DFT results

TiP2O6F2 [No. 164] was studied in HSE06+D3, where its unit cell volume (11 atoms) equals 142.0 Å³.
Na5Li3 [No. 229] was studied in WC, where its unit cell volume (16 atoms) equals 489.7 Å³ and its volume per atom equals 30.61 Å³.
Within DFT (r2SCAN), Ru3Co3Cu2 [Pmm2] (remark: doubtful) is found to have a unit cell volume (Z = 1) of 98.40 Å³.
In3PAs2 [No. 44] was studied in DFT (r2SCAN), where its unit cell volume equals 330.5 Å³ and its number of formula units Z equals 2.
In2Al2P3As [No. 25] was studied in PBE+D4, where its unit cell volume equals 187.7 Å³ and its number of formula units Z equals 1.
Y3ZnN [No. 123] was studied in DFT (r2SCAN), where its unit cell volume (5 atoms) equals 104.8 Å³.
Within PET-OMat-S (machine-learned potential), BeMn2O3 [Imm2] (remark: not the ground state) is found to have a unit cell volume (Z = 2) of 136.6 Å³ and a volume per atom of 11.38 Å³.
HfSnF8 [No. 3] was studied in PET-MAD-S 1.6+D3(BJ) (machine-learned potential), where its unit cell volume (10 atoms) equals 119.2 Å³.
Within DFT (r2SCAN), Hf4AuC2P [P-6m2] is found to have a unit cell volume of 126.2 Å³, a number of formula units Z of 1 and a volume per atom of 15.78 Å³.
niobium oxide arsenate (NbAsO5) [No. 129] was studied in MACE-MPA-0 (machine-learned potential), where its unit cell volume (Z = 2) equals 193.8 Å³.
Within DFT (LDA), Ag3AuCu2Sn2 [Amm2] is found to have a unit cell volume of 262.9 Å³, a number of atoms in the cell of 16 and a volume per atom of 16.43 Å³.
Within DFT (r2SCAN), Gd8Ta7WO32 [No. 5] is found to have a unit cell volume (Z = 2) of 1212 Å³.
K5Sn2 [No. 166] was studied in r²SCAN+rVV10, where its unit cell volume (hexagonal axes) equals 794.2 Å³ and its number of formula units Z equals 3.
Within PET-OMat-S (machine-learned potential), CaPdAl4 [No. 63] is found to have a unit cell volume of 456.1 Å³ and a number of formula units Z of 4.
Within DFT (r2SCAN), FrRb2I2Br [No. 8] is found to have a unit cell volume of 1225 Å³ and a number of formula units Z of 4.
RaNiIO6 [P312] was studied in DFT (r2SCAN), where its unit cell volume equals 136.6 Å³ and its number of atoms in the cell equals 9.